Simulation summary

With DFT (r2SCAN), we obtain for Ga on Al's site next to a vacancy of Al in wurtzite AlN (space group P63mc) (remark: Ga_Al–v_Al can rearrange into a lower defect) a minimum computed energy of the pair at 4.37 Å relative to the pair at its shortest separation (total charge -3) of -0.02 eV.

With DFT (r2SCAN), we obtain for Na3RhH6 (space group Pnma) an electron effective mass along b of 0.43 m₀, an effective mass of electrons along the crystallographic a axis of 0.61 m₀ and a me*[001] of 1.2 m₀.

With DFT (r2SCAN), we obtain for filled skutterudite Fe₄LaP₁₂ a ⟨V_Bader⟩(La) of 17.9 Å^3, a ⟨V_Bader⟩(Fe) of 10.1 Å^3 and a ⟨V_Bader⟩(P) of 15.0 Å^3.

Calculations on CaGa2As2 (space group R-3m) with r2SCAN+rVV10 yield a magnetization M of 0.00 μ_B/atom.

Calculations on the (10-11) surface of La2MgRuO6 (space group R-3) (ending in Mg over O, from the bulk band edges) with hybrid DFT (HSE06) yield a surface EA of 1.12 eV.

Calculations on an O vacancy defect in WOBr₄ (tungsten oxytetrabromide) (space group I4) with r2SCAN+rVV10 with HSE06 band edges (remark: further charges may be stable) yield a number of unpaired electrons in the +2 charge state of 0.00 and a number of unpaired electrons in the +1 charge state of 1.

With DFT (r2SCAN), we obtain for PtSiSb (space group Pbca) a main component Vzz of the EFG tensor at Si of -5.18 ×10²¹ V/m², an EFG asymmetry parameter η at the Si site of 0.82, a main component Vzz of the EFG tensor at Sb of -11.8 ×10²¹ V/m², an EFG asymmetry parameter η at the Sb site of 0.47, an absolute value of eQV_zz/h at the antimony nucleus of 155 MHz and a position of the highest-frequency peak in the antimony NQR spectrum of 44.8 MHz.

Calculations on SmKHP₃O₁₀ (space group P-1) with DFT (r2SCAN) yield a vibrational free energy at 50 K of 103 meV/atom, a vibrational free energy at 100 K of 102 meV/atom, a vibrational free energy at 200 K of 93 meV/atom, a vibrational free energy at 298 K of 78 meV/atom, a vibrational free energy at 600 K of 2 meV/atom and a vibrational free energy at 1000 K of -148 meV/atom.